We ran PBEsol on tetragonal LaMn$_{2}$GeSi (space group I4mm) and found that its lattice constant a is 3.981 Å, its lattice constant c is 10.69 Å, its density is 6.851 g/cm³ and its mean distance to the nearest neighbour is 2.515 Å.
When monoclinic Mo$_{4}$ZrSTe$_{9}$ (space group Cm) is calculated with r2SCAN+rVV10, the lattice constant a is 23.30 Å, the lattice constant b is 3.558 Å, the lattice constant c is 9.488 Å, the density is 7.052 g/cm³, the mean distance to the nearest neighbour is 2.683 Å and the β of the conventional cell is 97.67 °.